r²SCAN0 predicts that lanthanum(III) tungstate (La2W3O12) (Pbcn, orthorhombic) has a calculated energy band gap of 7.44 eV.
r²SCAN with HSE06 band edges predicts that the H_{i} defect in Cs4H10Mg3 (Cmce, orthorhombic) has a (+/−) CTL above the VBM of 2.66 eV and a (+/−) CTL below the CBM of 1.61 eV.